Calculated properties

Compound, Space group, System, Method, Remark, Result
CaBiCr2O8, F222, -, r2SCAN+U, -, magnetization 0.070 T; spin polarization of the density of states at the Fermi level 100 %
GaSc2Au, Fm-3m, -, DFT (LDA), -, N(E) within ~0.2 eV of E_F 0.924 states/eV per atom
Cd3Hg2ZnSbSe5, P1, close pair, DFT-PBEsol, doubtful, pair interaction energy (negative = attractive) -0.616 eV
naquite (FeSi), -, "Sn substitutional on Fe, 12.5% Sn doping", DFT (r2SCAN), -, total magnetic moment per cell 2.078 Bohr magnetons; maximum site-projected spin moment 0.497 Bohr magnetons